Calculated properties

According to r2SCAN, CsRbK$_2$Sb$_2$O$_5$ (Cm, #8) has a CBM effective mass of 1.50 mₑ. According to PBEsol, VRuCu2 (P4/mmm) has an E$_f$ of 0.01 eV/atom. According to r2SCAN+rVV10, monoclinic Y4SiSbTe2 (P2/m, monoclinic) has a first-neighbor distance r(Y–Si) of 2.87 angstrom, a first-neighbor distance r(Y–Sb) of 3.01 angstrom and a first-neighbor distance r(Y–Te) of 3.09 angstrom. At the r2SCAN+rVV10 level, AlSiAsSe (P3m1) (at 600 K) shows a lattice thermal conductivity (κ$_l$) along [100] of 19 W/mK, a LTC along the b-axis of 19 W/mK and a κ$_L$ along c of 1.1 W/mK. According to r2SCAN+rVV10, barium strontium indium oxide (BaSr$_2$InO) (P4/mmm, #123) has a g(E$_F$) of 0.54 per eV per atom. According to HSE06, strontium zinc oxide (SrZnO$_2$) (Pmc2$_1$, #26) has a net magnetic moment μ of 0.00 μB/atom. According to r2SCAN, La$_2$N$_2$Se (C2/c, #15) (at a temperature of 600 K) has a lattice thermal conductivity (κ$_l$) along [100] of 1.6 W/mK, a LTC along the b-axis of 1.6 W/mK and a κ$_L$ along c of 1.6 W/mK. At the r2SCAN+rVV10 level, Tl2AgAlCl6 (P-3m1) shows a 6s-projected electron count per Tl site in the occupied bands of 2.0, a normalized first moment of the occupied Tl 6s projected density of states about the VBM of -3.55 eV, a 6p-projected electron count per Tl site in the occupied bands of 0.7, a 4d-projected electron count per Ag site in the occupied bands of 9.9, a normalized first moment of the occupied Ag 4d projected density of states about the VBM of -1.71 eV and a 3p-projected electron count per Al site in the occupied bands of 1.6. According to r2SCAN+rVV10 shifted to the HSE06 gap, potassium iron sulfide (K$_9$Fe$_2$S$_7$) (P2$_1$3, #198) has a direct-transition absorption onset at α = 10 × 10⁴ cm⁻¹ of 3.87 eV, a direct optical absorption coefficient α at λ = 589 nm of 0.00 per μm and a limiting efficiency of a 0.5-micrometre-thick solar cell based on the direct absorption spectrum of 3.3 %. According to r2SCAN+U, a neutral vacancy on the vanadium sublattice ($\mathrm{v_{V}}$) in A-phase VO$_2$ (P4/ncc, #130) (μ_V at the V-rich limit) has an energy of formation of 5.97 eV. According to HSE06+SOC, electrons in SrMg2Sb2 (P-3m1) has a thermopower at 300 K for a doping level of 1e+18 cm⁻³ of -503 uV/K, a thermopower at 300 K for a doping level of 1e+19 cm⁻³ of -307 uV/K, a thermopower at 300 K for a doping level of 1e+20 cm⁻³ of -132 uV/K and a thermopower at 300 K for a doping level of 1e+21 cm⁻³ of -32 uV/K. At the r2SCAN level, the (001) facet of silver ruthenium oxide (AgRuO$_4$) (I4$_1$/a, #88) (terminated by 2 O over AgRu, pattern: 1 of 2 that end so) shows a half the trace of the surface stress tensor (tensile positive) of 0.8 N/m. According to HSE06, Ca4V2O9 (P-3c1) has an optical dielectric constant of 4.07, a refractive index n of 2.02, a birefringence magnitude of 0.012, a reflectivity below the band gap of 0.114 and an electronic dipole polarizability of 22.6 Å³ per formula unit. According to r2SCAN, the (010) facet of yttrium copper oxide (YCuO$_3$) (Pbcm, #57) (terminated by YO$_2$ over Cu) has a filled surface-state position with respect to the VB maximum of 0.54 eV and a half the trace of the surface stress tensor (tensile positive) of 2.2 N/m. According to r2SCAN+rVV10, AuPSe (Pca2$_1$, #29) has a computed spin-orbit-corrected direct band-gap energy of 0.79 eV. At the r2SCAN+rVV10 level, YAgTeSe (P2$_1$, #4) shows a C$_{46}$ of -0.2 GPa.